Task: estimate the r2SCAN+rVV10 result for Rb2ZrTe3 in Cmc21.
Answer: total spin moment per formula unit 0.00 μB

Task: estimate the r2SCAN+rVV10 result for LaYNiS5 in Cc.
Answer: total spin moment per formula unit 0.00 μB